Computed values

K2YTlI6 (space group R3) by GGA-PBEsol -> lowest q = 0 optical phonon frequency ν_opt (minus sign if imaginary) 27.36 1/cm, average high-frequency dielectric constant 3.950, long-wavelength refractive index n∞ averaged over polarisation directions 1.987, birefringence n∥ − n⊥ relative to the optic axis 0.004
LuBiO2S (space group P3m1) by GGA-PBEsol -> lowest q = 0 optical phonon frequency ν_opt (minus sign if imaginary) 82.72 1/cm, average high-frequency dielectric constant 7.609, mean phonon thermal conductivity κph at a temperature of 300 K 5.805 W/m·K, in-plane (⊥ c) lattice thermal conductivity at room temperature 6.110 W/m·K, lattice thermal conductivity κL along c at room temperature 5.195 W/m·K, average lattice thermal conductivity of the isotopically pure crystal at room temperature 5.810 W/m·K
Ga2GeTe (space group I-42d) by PET-OMat-S (machine-learned potential) -> lowest q = 0 optical phonon frequency ν_opt (minus sign if imaginary) 53.61 1/cm
Ba5SrO2Se4 (space group C2/m) by GGA-PBEsol -> lowest q = 0 optical phonon frequency ν_opt (minus sign if imaginary) 42.37 1/cm, average high-frequency dielectric constant 5.299, long-wavelength refractive index n∞ averaged over polarisation directions 2.302
In4GaAsSb4 (space group Imm2), -2.4% biaxial strain parallel to (001) by PET-OMat-S (machine-learned potential) -> lowest q = 0 optical phonon frequency ν_opt (minus sign if imaginary) 32.76 1/cm
Y2AuCu (space group Amm2) by PET-MAD-S 1.6 (machine-learned potential) -> lowest q = 0 optical phonon frequency ν_opt (minus sign if imaginary) 95.24 1/cm
SnSSe (space group P2_1/m) by rVV10 -> lowest q = 0 optical phonon frequency ν_opt (minus sign if imaginary) 60.79 1/cm
Co3Si (space group P6_3/mmc), under uniaxial strain of +1.2% in the [0001] direction by GFN1-xTB (tight binding) -> lowest q = 0 optical phonon frequency ν_opt (minus sign if imaginary) 111.3 1/cm
UCdO4 (space group R-3m) by PBEsol+D3(BJ) -> lowest q = 0 optical phonon frequency ν_opt (minus sign if imaginary) 94.86 1/cm, average high-frequency dielectric constant 7.294, long-wavelength refractive index n∞ averaged over polarisation directions 2.701, birefringence n∥ − n⊥ relative to the optic axis -0.195
TaIr (space group Cmmm) by GGA-PBEsol -> lowest q = 0 optical phonon frequency ν_opt (minus sign if imaginary) 44.36 1/cm
HfVW (space group P4/nmm) by MACE-MPA-0 (machine-learned potential) -> lowest q = 0 optical phonon frequency ν_opt (minus sign if imaginary) 54.10 1/cm
RaB2H6 (space group R3m) by PET-MAD-S 1.6 (machine-learned potential) -> lowest q = 0 optical phonon frequency ν_opt (minus sign if imaginary) 119.1 1/cm
In3AlP2As2 (space group Amm2) by HSE06 -> lowest q = 0 optical phonon frequency ν_opt (minus sign if imaginary) 49.17 1/cm
BeSe (space group P4/nmm) by LDA -> lowest q = 0 optical phonon frequency ν_opt (minus sign if imaginary) 131.5 1/cm
Sn3As2SeS5 (space group P1), +1% (010) biaxial strain, out-of-plane dimension fixed by PET-OMAD-S (machine-learned potential) -> lowest q = 0 optical phonon frequency ν_opt (minus sign if imaginary) 44.29 1/cm
K2Li4LaAcAs4 (space group C2/m) by GGA-PBEsol -> lowest q = 0 optical phonon frequency ν_opt (minus sign if imaginary) 67.03 1/cm
MgHgMo2N4 (space group P-3m1) by PET-OMat-S (machine-learned potential) -> lowest q = 0 optical phonon frequency ν_opt (minus sign if imaginary) -26.36 1/cm
InGaAl3P5 (space group Imm2), -0.5% biaxial strain parallel to (001) by GGA-PBEsol -> lowest q = 0 optical phonon frequency ν_opt (minus sign if imaginary) 63.10 1/cm, average high-frequency dielectric constant 9.230, long-wavelength refractive index n∞ averaged over polarisation directions 3.038
Li4AgAu3O4 (space group C2/m) by r²SCAN -> lowest q = 0 optical phonon frequency ν_opt (minus sign if imaginary) 45.95 1/cm, average high-frequency dielectric constant 7.297, long-wavelength refractive index n∞ averaged over polarisation directions 2.701
YSi2 (space group P6/mmm), +1.6% uniaxial strain along [0001] by optB88-vdW -> lowest q = 0 optical phonon frequency ν_opt (minus sign if imaginary) 90.71 1/cm
AgCu2I4 (space group P-42m) by GFN1-xTB (tight binding) -> lowest q = 0 optical phonon frequency ν_opt (minus sign if imaginary) 46.33 1/cm
TiBi4 (space group P4/mcc) by GGA-PBEsol -> lowest q = 0 optical phonon frequency ν_opt (minus sign if imaginary) 24.39 1/cm
ZnInGe3 (space group Cm) by GGA-PBEsol -> lowest q = 0 optical phonon frequency ν_opt (minus sign if imaginary) 39.04 1/cm
Ga2S3 (space group R-3c) by r²SCAN -> lowest q = 0 optical phonon frequency ν_opt (minus sign if imaginary) 74.08 1/cm, mean phonon thermal conductivity κph at a temperature of 300 K 2.845 W/m·K, in-plane (⊥ c) lattice thermal conductivity at room temperature 2.362 W/m·K, lattice thermal conductivity κL along c at room temperature 3.812 W/m·K, average lattice thermal conductivity of the isotopically pure crystal at room temperature 2.854 W/m·K